Computed values

formula & space group & method & result \\
\hline
BaGaBi3 & Pmn21 & r²SCAN+rVV10 & bare Drude plasma energy 3.00 eV; lowest unscreened intraband plasma energy over electric-field directions 2.67 eV; energy of the lowest plasmon mode 10.96 eV; Q_LSP (−ε′/ε″) at 633 nm 0.01; solar absorptance of an opaque sample 43 %; daylight transmittance of a 10 nm film 27 % \\
Ca2Pt6P & C2/m, No. 12 & r2SCAN & bare Drude plasma energy 4.10 eV; lowest unscreened intraband plasma energy over electric-field directions 3.51 eV; Q_LSP (−ε′/ε″) at 633 nm 0.38; solar absorptance of an opaque sample 40 %; daylight transmittance of a 10 nm film 27 %; width of the energy range where the principal components of Re ε differ in sign 0.00 eV \\